Task: estimate the DFT (r2SCAN) result for Sc2RuGa3 in P6_3/mmc, hexagonal.
Answer: absorptive part of the interband relative permittivity at 0.5 eV 33, absorptive part of the interband relative permittivity at 0.75 eV 29, absorptive part of the interband relative permittivity at 1 eV 34, absorptive part of the interband relative permittivity at 1.25 eV 34, absorptive part of the interband relative permittivity at 1.5 eV 26 and absorptive part of the interband relative permittivity at 2 eV 22

Q: What does DFT (r2SCAN) give for YRuIn in P-62m, hexagonal?
A: The absorptive part of the interband relative permittivity at 0.5 eV is 89, the absorptive part of the interband relative permittivity at 0.75 eV is 64, the absorptive part of the interband relative permittivity at 1 eV is 56, the absorptive part of the interband relative permittivity at 1.25 eV is 42, the absorptive part of the interband relative permittivity at 1.5 eV is 29 and the absorptive part of the interband relative permittivity at 2 eV is 21.